DFT results

Calculations on Ir2S2BrCl in Pmm2 with r2SCAN+rVV10 yield a unit cell volume of 125.2 Å³, a number of formula units Z of 1 and a volume per atom of 20.86 Å³. With r2SCAN, we obtain for Ca2ZrNbSb2 in P-4m2 a unit cell volume (Z = 1) of 154.3 Å³. Calculations on B20 manganese monosilicide with r2SCAN yield a unit cell volume (Z = 4) of 94.64 Å³ and a volume per atom of 11.83 Å³. Calculations on MoPt9 in P-6m2 with r2SCAN yield a unit cell volume of 153.7 Å³ and a number of formula units Z of 1. With r2SCAN+D4, we obtain for TeO2 in P21/c a unit cell volume (12 atoms) of 189.7 Å³. Calculations on YZnSi in I-4m2 with r2SCAN yield a unit cell volume (Z = 4) of 235.0 Å³ and a volume per atom of 19.58 Å³. Calculations on KAgAlF6 in C2 with r2SCAN yield a unit cell volume (18 atoms) of 283.6 Å³. With r2SCAN+rVV10, we obtain for ZnZr8N4 in I4/m a unit cell volume (26 atoms) of 418.1 Å³. Calculations on V3Sb in Pm-3m with r2SCAN yield a unit cell volume of 60.00 Å³ and a number of atoms in the cell of 4. With r2SCAN, we obtain for Sc2CrFeC4 in P-6m2 a unit cell volume of 83.44 Å³ and a number of formula units Z of 1. With PBE, we obtain for wurtzite indium nitride in P63mc a unit cell volume (Z = 2) of 64.37 Å³ and a volume per atom of 16.09 Å³. Calculations on Sn5GeSi4 in Cm with r2SCAN yield a unit cell volume of 546.2 Å³ and a number of atoms in the cell of 20. With PET-OMAD-S (machine-learned potential), we obtain for MgZnSSe in R3m a unit cell volume (hexagonal axes) of 269.2 Å³ and a number of formula units Z of 3. With r2SCAN, we obtain for BaCuZnAl in R3m a unit cell volume (hexagonal axes) of 288.2 Å³, a number of atoms in the cell of 12 and a volume per atom of 24.01 Å³. With PBEsol, we obtain for Zr4NiCo in I422 a unit cell volume of 211.3 Å³, a number of formula units Z of 2 and a volume per atom of 17.61 Å³. Calculations on CaCdC2O6 in R-3 with r2SCAN yield a unit cell volume (hexagonal axes) of 358.6 Å³ and a number of formula units Z of 3.